Simulation summary

r²SCAN+DMFT at 600 K, paramagnetic run on GaMnCuSe3 (Cm) finished: maximum instantaneous local moment along a single axis (DMFT) = 4.80 μ_B, largest screened local moment along one axis from paramagnetic DMFT = 4.78 μ_B